Simulation summary

Cd3SeTe2 (Cc, monoclinic), electron carriers / r2SCAN + SOC / Seebeck coefficient α for a doping density of 1e+18/cm³ at 600 K: -284 μV K⁻¹ / Seebeck coefficient α for a doping density of 1e+19/cm³ at 600 K: -119 μV K⁻¹
Hg2OCl (C2/c), holes / HSE06 + SOC / Seebeck coefficient α for a doping density of 1e+18/cm³ at 600 K: 690 μV K⁻¹ / Seebeck coefficient α for a doping density of 1e+19/cm³ at 600 K: 492 μV K⁻¹ / Seebeck coefficient α for a doping density of 1e+20/cm³ at 600 K: 298 μV K⁻¹ / Seebeck coefficient α for a doping density of 1e+21/cm³ at 600 K: 120 μV K⁻¹